W$_{17}$Mo$_3$S$_{38}$ (space group Imm2) was studied in r²SCAN+rVV10, where its total magnetic moment per formula unit equals 0.00 μB.

MnPd$_2$Li (space group Fm$\bar{3}$m) was studied in GGA-PBEsol, where its total magnetic moment per formula unit equals 4.44 μB.

Within r²SCAN+rVV10, Ba5La3Te8 (space group R-3m) is found to have a total magnetic moment per formula unit of 0.00 μB.

ZnMnGa4S8 (space group C2) was studied in r²SCAN, where its total magnetic moment per formula unit equals 0.00 μB.

CoZn (space group P4/mmm) was studied in r²SCAN (remark: the magnetic order is undecided), where its total magnetic moment per formula unit equals 1.39 μB.

Ba$_3$Ni$_2$O$_5$ (space group Cmmm) was studied in r²SCAN (remark: another spin order may be lower), where its total magnetic moment per formula unit equals 0.92 μB.

Within r²SCAN+U+rVV10, K$_4$MnCl$_6$ (space group Im$\bar{3}$m) is found to have a total magnetic moment per formula unit of 0.00 μB.

Within r²SCAN+rVV10, TiCu3 (space group Pm-3m) is found to have a total magnetic moment per formula unit of 1.55 μB.

Within r²SCAN, NbFeIrAl (space group F$\bar{4}$3m) is found to have a total magnetic moment per formula unit of 0.00 μB.

Within r²SCAN+rVV10, C$_8$H$_5$CoKO$_5$ (space group C2/c) is found to have a total magnetic moment per formula unit of 0.00 μB.

FeSn (space group Cmmm) was studied in GGA-PBEsol (remark: another spin order may be lower), where its total magnetic moment per formula unit equals 1.69 μB.

La3Co2Ga3 (space group C2/m) was studied in r²SCAN, where its total magnetic moment per formula unit equals 0.00 μB.